Within GAM, M'-lutetium orthotantalate (#13) (remark: doubtful: it relaxed to a cell whose proportions differ from the given one's by over 8%) is found to have a unit cell volume of 155.3 Å³ and a number of atoms in the cell of 12. Within r²SCAN, LiPmSe2 (#166) is found to have a unit-cell volume (hexagonal axes) of 294.8 Å³, a number of formula units Z of 3 and a volume per atom of 24.57 Å³.